First-principles data

Formula & Symmetry & Functional & Result \\
\hline
monoclinic InZr$_5$S$_8$ & Cm & r²SCAN & conventional cell volume (Z = 2) 624.7 Å³; volume per atom 22.31 Å³ \\
orthorhombic FeCdSn$_5$ & Ama2 & PET-OMat-S (machine-learned potential) & volume of the conventional unit cell 686.0 Å³; number of atoms in the cell 28; volume per atom 24.50 Å³ \\
orthorhombic Fe$_2$PtPd$_3$Rh$_2$ & Pmmm & r²SCAN & volume of the conventional unit cell 113.4 Å³; number of formula units Z 1 \\
spinel ZnGa2O4 & Fd-3m & GFN1-xTB (tight binding) & volume of the unit cell (56 atoms) 654.2 Å³ \\
W2NbB2 & P4/mbm & MS1 & cell volume (10 atoms) 117.6 Å³; volume per atom 11.76 Å³ \\
rhombohedral Zn$_4$Pb$_3$Se$_3$Te$_4$ & R3m & r²SCAN & unit cell volume (hexagonal axes) 1338 Å³; number of formula units Z 3; volume per atom 31.87 Å³ \\
cubic TiCu$_3$ & Pm$\bar{3}$m & PET-OMat-S (machine-learned potential) & unit cell volume 53.06 Å³; number of atoms in the cell 4 \\
monoclinic Ba$_2$InUS$_6$ & P2$_1$/c & r2SCAN+rVV10 & unit cell volume 522.2 Å³; number of formula units Z 2 \\